Computed values

crystal & space group & system & functional & remark & temperature of full disorder by a learned potential's cluster expansion [K] \\
\hline
tetragonal Sb1 Te1 Th1 & P4/nmm & pair: Sb Te & PET-MAD, in a cluster expansion on structures that the potential relaxed and DFT didn't & or higher & 4000 \\